Computed values

compound, symmetry, lab value, theory, remark, result
BN, No. 216, "zone-centre LO phonon 1305 cm⁻¹ (cubic, zinc blende, 298 K, Raman scattering)", r2SCANh, -, highest phonon at Γ with LO-TO splitting 1323 cm⁻¹; LO phonon at Γ 1323 cm⁻¹
tetragonal BiOCl, No. 129, -, RPBE, it relaxed far from the starting structure, highest phonon at Γ with LO-TO splitting 500 cm⁻¹
Nb2AlC MAX phase, P63/mmc, -, r2SCAN+rVV10, "the same as without the splitting, since it is a metal in r²SCAN+rVV10", highest phonon at Γ with LO-TO splitting 640 cm⁻¹
Al2W3O12, No. 60, -, r2SCAN0, -, highest phonon at Γ with LO-TO splitting 1102 cm⁻¹